First-principles data

crystal  symmetry  theory  ΔE_hull [meV per atom]  cohesive energy per atom [eV/atom]  mass density [g/cm³]  DFT+SOC formation energy [eV/atom]
ZnSbF5  C2/c  DFT-r2SCAN  64  3.67  4.58  -2.457